Simulation summary

Calculations on cubic magnesium fluoride (Pa-3) with r²SCAN yield a formation energy per atom of -3.78 eV per atom. In the lab, MgF2 (P42/mnm) shows a formation enthalpy of -1123.4 kJ/mol (298 K). With GGA-PBE, we obtain for CaNi4In (F-43m) a formation energy per atom of -0.20 eV per atom. Calculations on tetragonal calcium gold hydride CaAuH (P4/nmm) with r²SCAN yield a formation energy per atom of -0.67 eV per atom. With r²SCAN, we obtain for LiZnSb (P4/nmm) a formation energy per atom of -0.39 eV per atom.